First-principles data

## Ti3O3N2 (Cm)
r2SCAN results
ε(0): 38.7

## K2C4O2S2·2H2O (P21/c)
HSE06 results
calculated band-gap energy: 1.98 eV

## GaTeF (Pm)
r²SCAN+SOC results
spin-splitting energy ΔE (VB): 18 meV
spin-splitting parameter α of the valence band: 0.56 eV Å
CB spin splitting: 99 meV

## CuAu3Ga2Al2Te8 (P-4)
HSE06 results
calculated band-gap energy: 0.92 eV

## CoNiRhPt (I-4m2)
HSE06 results
calculated band-gap energy: 0.00 eV

## NiHf2GeTe5 (Cmcm)
r²SCAN+rVV10 results
heat of formation: -0.57 eV/atom

## CaLaZn (I4mm)
r2SCAN results
Ca–Zn nearest-neighbor distance: 3.17 Å
La–Zn nearest-neighbor distance: 3.18 Å

## P63mc CuI(10-10) on Fm-3m SrSe(100), fit 2
r²SCAN+rVV10 with HSE06 band edges results
valence band offset of CuI with respect to SrSe: 1.13 eV
conduction band offset of CuI with respect to SrSe: 0.779 eV

## La9Rh4Ir2 (P-3c1)
r2SCAN results
La 5d orbital occupancy per atom: 2.0
barycentre of the filled part of the La 5d band referenced to the Fermi energy: -2.14 eV
La 4f orbital occupancy per atom: 0.2
barycentre of the filled part of the La 4f band referenced to the Fermi energy: -2.15 eV
Rh 4d orbital occupancy per atom: 8.4
barycentre of the filled part of the Rh 4d band referenced to the Fermi energy: -2.54 eV

## hafnium diselenide (0001) [P-3m1] on a silica (101) [P41212] substrate
r²SCAN+rVV10 results
closest atomic contact across the interface: 1.97 Å
interface dipole (ID): -1.62 eV

## Hf3Ru4Sn (Pmmm)
r2SCAN results
small-sphere absorption in water over the 400–700 nm range: 8.8 μm²/μm³
small-sphere absorption in water over the 700–1350 nm range: 3.5 μm²/μm³

## MgAg2SiTe4 (I-42m)
PBEsol results
heat of formation: -0.22 eV/atom